DFT results

## LiMgCl3 (space group Imm2, orthorhombic)
r2SCAN+rVV10 results
E_form: -2.16 eV per atom

## Na3BS3 (space group Cc)
DFT (PBE) results
E_form: -0.94 eV per atom

## Sc(SeH)S (space group Cmc21, orthorhombic)
HSE06+D3 results
E_form: -1.30 eV per atom

## NbTe4I (space group P-1, triclinic)
r2SCAN+D4 results
E_form: -0.38 eV per atom

## BaMg2RhH8 (space group Pmmm)
r2SCAN+rVV10 results
E_form: -0.43 eV per atom

## LuZrAs (space group I4/mmm, tetragonal)
r2SCAN meta-GGA results
E_form: -1.05 eV per atom

## SrGa2N2 (space group R-3m, rhombohedral)
r2SCAN meta-GGA results
E_form: -0.58 eV per atom

## TaSTe (space group I-4m2, tetragonal)
DFT (PBEsol) results
E_form: -0.70 eV per atom